CoSb$_{2}$Te$_{5}$ (space group P1)
functional: r²SCAN+rVV10
unit cell volume: 1905 Å³
number of formula units Z: 8

In$_{2}$GaAs$_{3}$ (space group P3m1)
functional: PBE+D3
unit cell volume: 163.5 Å³
number of formula units Z: 1

GaB$_{2}$NP$_{2}$ (space group P3m1)
functional: PBEsol
unit cell volume: 70.09 Å³
number of formula units Z: 1
volume per atom: 11.68 Å³

TaSi$_{3}$C$_{4}$ (space group P3m1)
functional: PBEsol
unit cell volume: 90.32 Å³
number of atoms in the cell: 8

Y$_{6}$FeGe$_{2}$ (space group P$\bar{6}$2m)
functional: r2SCAN
unit cell volume: 230.9 Å³
number of formula units Z: 1

rocksalt caesium hydride (space group Fm$\bar{3}$m)
functional: LDA
unit cell volume (8 atoms): 226.3 Å³

InNb$_{2}$S$_{4}$ (space group R$\bar{3}$m)
functional: r²SCAN+rVV10
unit cell volume (hexagonal axes, 21 atoms): 418.1 Å³

Rb$_{2}$SbCl$_{6}$ (space group P4/mmm)
functional: HSE06
unit cell volume (Z = 2): 581.0 Å³
volume per atom: 32.28 Å³

Mn$_{2}$VS$_{3}$ (space group Cm)
functional: r²SCAN+rVV10
unit cell volume: 228.4 Å³
number of formula units Z: 2

MgSn$_{2}$O$_{5}$ (space group Cmcm)
functional: PET-OMat-S+D3(BJ) (machine-learned potential)
unit cell volume: 424.8 Å³
number of atoms in the cell: 32

PtGe (platinum monogermanide) (space group P6$_{3}$mc)
functional: vdW-DF-cx
unit cell volume: 68.05 Å³
number of formula units Z: 2

witherite (barium carbonate) (space group Pnma)
functional: r²SCAN0
unit cell volume (Z = 4): 302.4 Å³

Sn2SiSeS3 (space group Cm)
functional: r2SCAN
unit cell volume (14 atoms): 398.0 Å³

Mo$_{5}$NbRh$_{2}$ (space group P$\bar{4}$m2)
functional: PBEsol
unit cell volume (Z = 1): 121.8 Å³
volume per atom: 15.23 Å³

C$_{18}$H$_{10}$Cl$_{2}$N$_{2}$ (space group P2$_{1}$/c)
functional: r²SCAN+D3(BJ)
unit cell volume (64 atoms): 644.2 Å³

LaZn3Si2 (space group P6/mmm)
functional: PBE
unit cell volume (Z = 1): 110.8 Å³
volume per atom: 18.47 Å³

Ba2NbO4 (space group I4/mmm)
functional: MACE-MPA-0 (machine-learned potential)
unit cell volume (Z = 2): 237.7 Å³

Sr$_{2}$LaSbO$_{6}$ (space group P2$_{1}$/c)
functional: r2SCAN
unit cell volume: 302.0 Å³
number of formula units Z: 2

La$_{2}$SiO$_{4}$ (space group P2$_{1}$)
functional: r2SCAN
unit cell volume (42 atoms): 676.2 Å³

Y$_{3}$Au$_{2}$Al$_{3}$ (space group P$\bar{6}$2m)
functional: r2SCAN
unit cell volume (8 atoms): 179.6 Å³
volume per atom: 22.45 Å³

CdScSbS (space group R3m)
functional: PBEsol
unit cell volume (hexagonal axes, 12 atoms): 351.4 Å³

Cu$_{2}$SiSe$_{3}$ (space group Imm2)
functional: optB86b-vdW
unit cell volume: 252.1 Å³
number of atoms in the cell: 12

InAlSb$_{2}$ (space group R3m)
functional: PBE
unit cell volume (hexagonal axes): 397.1 Å³
number of atoms in the cell: 12

BaSrGe$_{2}$O$_{6}$ (space group Fm$\bar{3}$m)
functional: MACE-MPA-0 (machine-learned potential)
unit cell volume: 481.5 Å³
number of formula units Z: 4

Ba$_{2}$MnF$_{7}$ (space group C2/c)
functional: r²SCAN+U
unit cell volume (Z = 8): 1239 Å³
volume per atom: 15.49 Å³

SrNiAl$_{2}$ (space group Cmcm)
functional: r2SCAN
unit cell volume: 333.0 Å³
number of atoms in the cell: 16

CdNbPt$_{2}$ (space group P4/mmm)
functional: r2SCAN
unit cell volume: 66.77 Å³
number of atoms in the cell: 4
volume per atom: 16.69 Å³

ZrCuSi$_{2}$ (space group P4/nmm)
functional: PBEsol
unit cell volume (8 atoms): 120.9 Å³

PaTa$_{3}$O$_{10}$ (space group Fddd)
functional: r2SCAN
unit cell volume: 1518 Å³
number of atoms in the cell: 112

VFeSb (space group F$\bar{4}$3m)
functional: r2SCAN
unit cell volume: 200.9 Å³
number of atoms in the cell: 12

Y$_{2}$CuAl$_{3}$ (space group Cm)
functional: r2SCAN
unit cell volume (12 atoms): 243.4 Å³

Co$_{6}$GaAl$_{5}$ (space group Cmmm)
functional: PBEsol
unit cell volume (24 atoms): 270.6 Å³